First-principles data

Task: estimate the PBE result for Hf$_2$ZnGa$_5$ (space group P4/mmm, No. 123).
Answer: magnetic moment per formula unit 0.00 μB

Q: What does r²SCAN give for Fe$_2$Ga$_5$ (space group P4/mbm, No. 127)?
A: The net magnetic moment is 0.00 μB per formula unit.

Q: What does HSE06 give for MnNb2S6 (space group C2/m) (remark: not the ground state)?
A: The total spin moment is 2.98 μB/formula unit.

Q: What does PBEsol+SOC give for CeZnCd (space group P-62m) (remark: doubtful)?
A: The net magnetisation per formula unit is 0.47 μB.

Task: estimate the r2SCAN+rVV10 result for K3PO2S2 (space group Cmc21).
Answer: total spin moment per formula unit 0.00 μB

Q: What does HSE06 give for CsTl$_2$F$_3$ (space group P$\bar{3}$m1, No. 164)?
A: The magnetic moment per formula unit is 0.00 μB.

Task: estimate the HSE06+D3 result for GaSe (space group I4/mcm, No. 140).
Answer: magnetic moment 0.00 μB/formula unit

Q: What does HSE06 give for SrCu$_2$GeS$_4$ (space group I$\bar{4}$2m, No. 121)?
A: The magnetic moment is 0.00 μB/formula unit.